Calculated properties

crystal & symmetry & theory & remark & total magnetic moment [μB per formula unit] \\
\hline
Pt9Au6B2 & P31m & r2SCAN & - & 0.00 \\
Ca4O3 & Pmmm & r2SCAN & - & 0.00 \\
WC-type VC & - & r2SCAN & another spin order may be lower & 0.8 \\
Zn$_2$TeSe & P$\bar{4}$m2, no. 115 & r2SCAN+rVV10 & - & 0.00 \\
Cs$_2$BaI$_4$ & Cc, no. 9 & r2SCAN+rVV10 & - & 0.00 \\
Cs$_2$Te$_3$ & Cmc2$_1$, no. 36 & r2SCAN+rVV10 & - & 0.00 \\
MgAl2SiN4 & Cmc21 & r2SCAN & - & 0.00 \\
Sr$_2$Ti$_2$As$_2$H$_3$ & I4/mmm, no. 139 & r2SCAN+rVV10 & - & 0.00 \\